Simulation summary

Task: estimate the r2SCAN + spin-orbit coupling result for AlScCaSiO$_6$ (C2).
Answer: SOC-induced valence-band spin splitting 0.00 meV and spin splitting of the conduction band 0.00 meV

Q: What does DFT-r2SCAN give for the (10-11) surface of Sc2AsSe (P63/mmc) (ending in Sc over As)?
A: The work function Φ is 2.83 eV.

Q: What does DFT-r2SCAN give for TiNi$_2$Ga$_5$ intermetallic (I4/mmm)?
A: The absolute value of the nuclear quadrupole coupling constant of nickel is 2.25 MHz and the highest nuclear quadrupole resonance frequency of nickel is 1.12 MHz.

Q: What does DFT-PBEsol give for Mn2N (P-31m)?
A: The DOS near E$_F$ (about ±0.2 eV) is 0.928 states/eV per atom, the near-E$_F$ spin polarization is 4.10 %, the Hill shear modulus is 111.1 GPa, the Young's modulus E in the Hill approximation is 286.4 GPa, the C$_{11}$ is 343.3 GPa and the C$_{12}$ is 143.4 GPa.

Q: What does DFT-r2SCAN give for DyAl$_3$ intermetallic (R-3m)?
A: The (ρλ)_max (worst transport axis) is 19.4 ×10⁻¹⁶ Ω m².

Task: estimate the PBEsol+DMFT result for CrPt2Pd (P4/mmm).
Answer: max. long-lived d moment (PM state) 3.697 Bohr magnetons and largest equal-time local magnetic moment of any d shell 3.902 Bohr magnetons

Task: estimate the DFT-r2SCAN result for La$_5$ZnAl$_4$ intermetallic (P4/mmm).
Answer: real part of the dielectric function at 633 nm -2.8 and imaginary permittivity ε″ at 633 nm 22

Q: What does DFT-HSE06 give for UCo$_2$Ni$_2$Sn intermetallic (Imm2) (1 + 1 superlattice)?
A: The DOS near E$_F$ (about ±0.4 eV) is 0.784 states/eV per atom.

Q: What does DFT-r2SCAN give for a self-trapped electron polaron in AgCd$_2$AlO$_4$ (silver cadmium aluminum oxide) (I-42m) (remark: no self-trapped carrier was found)?
A: The trapping energy E$_{trap}$ is 0.00 eV.

Task: estimate the r2SCAN+U+rVV10 result for RbCuCoCl$_5$ (rubidium copper cobalt chloride) (P1).
Answer: NN Co–Cl separation 2.25 angstrom, NN Cu–Cl separation 2.27 angstrom and NN Rb–Cl separation 3.23 angstrom

Q: What does r2SCAN+rVV10 give for CeOI$_2$ (R3m)?
A: The electron eff. mass (ab plane) is 48 m0 and the effective electron mass in the c direction is 44 m0.

Task: estimate the r2SCAN+D4 result for ZnMgLi$_2$Cs$_2$S$_4$ (C222) (remark: doubtful).
Answer: hole effective mass m$_h$* harmonically averaged over directions 1.747 m0

Q: What does DFT-PBEsol give for Rb2MgCdF6 (Fm-3m)?
A: The electron effective mass m* is 0.51 m0.

Task: estimate the DFT-HSE06 result for Ca$_2$BiF (calcium bismuth fluoride) (P4/nmm).
Answer: theoretical E$_g$ 1.48 eV

Task: estimate the r2SCAN with HSE06 band edges result for Ni on Ti's site in rutile TiO2 (P42/mnm) (in the growth that favours it most) (remark: further charges may be stable).
Answer: defect formation energy ΔH$_D$,q (q = 0, E$_F$ = E$_V$) 1.71 eV, defect formation energy ΔH$_D$,q (q = -1, E$_F$ = E$_V$) 2.69 eV, defect formation energy ΔH$_D$,q (q = -2, E$_F$ = E$_V$) 3.88 eV and defect formation energy ΔH$_D$,q (q = -4, E$_F$ = E$_V$) 10.71 eV

Task: estimate the DFT-r2SCAN result for Mg$_2$Pd$_2$Sn intermetallic (Immm).
Answer: NN Pd–Sn separation 2.64 angstrom and NN Mg–Pd separation 2.77 angstrom

Task: estimate the DFT-r2SCAN result for LaRhPdSn$_2$ intermetallic (P2$_1$/m).
Answer: unscreened Drude plasma energy 4.27 eV, minimum unscreened ħω_p over polarizations 2.84 eV, energy of the lowest plasmon mode 13.10 eV, −ε$_1$/ε$_2$ at 633 nm 0.19, solar absorptivity of the opaque material 42 % and daylight transmission at 10 nm thickness 40 %

Q: What does DFT-HSE06 give for SiB$_2$O$_5$ (P3$_1$21)?
A: The theoretical minimum direct band gap is 8.69 eV.

Task: estimate the r2SCAN with HSE06 band edges result for oxygen-site carbon (C$_{\mathrm{O}}$) in Tm$_6$UO$_{12}$ (thulium uranium oxide) (R-3) (site 18f at 0.03 0.2 0.89, in the growth that favours it most) (remark: further charges may be stable).
Answer: defect formation energy ΔH$_D$,q (q = +4, E$_F$ = E$_V$) -4.13 eV, defect formation energy ΔH$_D$,q (q = +3, E$_F$ = E$_V$) -2.33 eV and defect formation energy ΔH$_D$,q (q = +1, E$_F$ = E$_V$) 2.67 eV

Q: What does DFT-r2SCAN give for CaIn$_2$P$_2$ (calcium indium phosphide) (P6$_3$/mmc)?
A: The energy separation between the two highest valence bands is 0.89 eV.

Task: estimate the DFT-r2SCAN result for VWMo intermetallic (I4mm).
Answer: Drude plasma energy 6.9 eV, Fermi-surface rms of the electron group velocity 0.84 ×10⁶ m/s, N_↑(E$_F$) + N_↓(E$_F$) 0.38 per eV per atom, EPC constant λ 0.18, transport e-ph coupling strength (λ$_{tr}$) 0.18 and λ$_{tr}$-weighted median phonon energy 27 meV

Q: What does r2SCAN+U give for strontium cobalt tungstate (P2₁/c)?
A: The valence-band separation E$_{v1}$ − E$_{v2}$ within the VBM spin channel is 0.00 eV.

Task: estimate the DFT-r2SCAN result for VRhIrZn intermetallic (Pmm2).
Answer: total DOS at the Fermi energy calculated with SOC 0.48 per eV per atom and SOC-corrected cohesive energy 4.91 eV/atom

Task: estimate the DFT-r2SCAN result for Sc4AgZn3 (R-3m).
Answer: cell volume per atom 18.9 Å³ per atom